Calculated properties

* CaFe<sub>3</sub>Ge<sub>2</sub> in P6<sub>3</sub>/mmc: r2SCAN meta-GGA states at the Fermi level 0.61 per eV per atom
* CsFe<sub>2</sub>SnBr<sub>8</sub> in P1: HSE06 hybrid DFT calculated least direct gap 1.93 eV, calculated band gap with spin-orbit coupling 1.86 eV